crystal  symmetry  case  theory  remark  HSE06-calculated hydrogen adsorption energy ΔE_H [eV]
rock-salt SrO(100) slab  #225  slab: large  the study of adsorption in HSE06 (starting from r2SCAN's structures)  at this coverage  0.655
ordered GeSe₀.₅S₀.₅(010) slab  #26  -  the study of adsorption in HSE06 (starting from r2SCAN+rVV10's structures)  at this coverage  1.16